DFT results

YMo6Te8 [R-3], neutral Y vacancy, Y-rich by r2SCAN+rVV10 → unrelaxed formation energy 3.07 eV, change of net moment 0.0 μB
cubic Al2Ni6Tb3 [Im-3m] by r2SCAN meta-GGA → colour CIELAB (L*) 85, colour CIELAB (a*) -1, colour CIELAB (b*) 13, colour CIELAB (C*) 13
orthorhombic strontium stannate [Pnma], point defect Al_Sn by r2SCAN with HSE06 band edges (remark: further charges may be stable) → unpaired electrons (charge +2) 1, unpaired electrons (charge 0) 1, unpaired electrons (charge -1) 0.00
tetragonal InPd6Sb [P4/mmm] by r2SCAN meta-GGA → density of states within about 0.2 eV of the Fermi level 0.292 states/eV per atom
KBiCu2Cl6 [R-3] by r2SCAN with spin–orbit coupling → valence spin splitting 0.00 meV, valence spin splitting coefficient α 0.00 eV Å, conduction spin splitting 0.00 meV, conduction spin splitting coefficient α 0.00 eV Å
monoclinic CuFeHf2O6 [Pc] by r2SCAN+U → largest atomic moment 3.84 μB, magnetisation 0.00 T, size of the spin polarisation at Fermi level 0.00 %, lead of parallel spins over the best other order -107 meV per magnetic atom
Ti2IrPd [P4/mmm] by r2SCAN meta-GGA → interband ε2 (0.5 eV) 58, interband ε2 (0.75 eV) 57, interband ε2 (1 eV) 46, interband ε2 (1.25 eV) 34, interband ε2 (1.5 eV) 24, interband ε2 (2 eV) 20
EuVO4 [I41/a] by r2SCAN meta-GGA → volume 12.3 Å³/atom
Ba4PdAg3 [Pmm2] by r2SCAN meta-GGA → field gradient Vzz (Pd) -5.01 ×10²¹ V/m², field gradient's asymmetry (Pd) 0.85, quadrupole coupling size (Pd) 79.9 MHz, highest NQR line (Pd) 21.7 MHz
tetragonal CaPr2Si2 [P4/mbm] by r2SCAN meta-GGA (remark: 4f moments left out) → magnetic moment 0.00 μB/atom
FeNi5Pt2 [I4/mmm] by r2SCAN meta-GGA → magnetic moment 0.92 μB/atom
C4H4N4O2Zn [P21/c] by HSE06 hybrid DFT → calculated least direct gap 6.68 eV, calculated band gap with spin-orbit coupling 6.61 eV
monoclinic GeO5RbU [C2/c] by r2SCAN+U → energy above hull 32 meV/atom, density 5.98 g/cm³
tetragonal BaCo4LaP4 [P4/mmm] by r2SCAN meta-GGA → magnetic moment 0.00 μB/atom
rhombohedral CrF6Ir [R-3] by r2SCAN+U → rms displacement along one axis at 298 K (Cr) 0.066 Å, rms displacement along one axis at 298 K (Ir) 0.062 Å, rms displacement along one axis at 298 K (F) 0.095 Å
tetragonal Co2NiRh5 [I4/mmm] by r2SCAN meta-GGA → states at the Fermi level per eV per atom of its element (Co 3d) 0.70, states at the Fermi level per eV per atom of its element (Ni 3d) 0.81, states at the Fermi level per eV per atom of its element (Rh 4d) 0.82